| compound | space group | system | functional | remark | result |
|---|---|---|---|---|---|
| alpha-quartz SiO2 | P3221 | interstitial F next to interstitial F | HSE06 | the host may rearrange around F_i–F_i(0) | net spin magnetic moment ms at defect charge 0 0 Bohr magnetons |
| GdVO4 | I41/amd | - | DD-RSH-CAM | - | theoretical largest spacing between adjacent energy levels near the Fermi level 5.848 eV; theoretical HOMO-LUMO energy gap ΔEHL 5.848 eV; largest local magnetic moment (spin contribution) 6.989 Bohr magnetons |
| Sc2Co3Ga | R-3m | - | LDA | - | cell volume per atom 13.2 Å³ per atom |
| rhodium(III) bromide | C2/m, No. 12 | 2D form, 1 layer | r²SCAN+D3(BJ) | - | energy of cleavage 0.24 J m-2 |